Simulation summary

DFT-r2SCAN predicts that Zr₂Pt₂GaBi (I4̄2d, no. 122) has an effective longitudinal optical phonon frequency of 23 meV.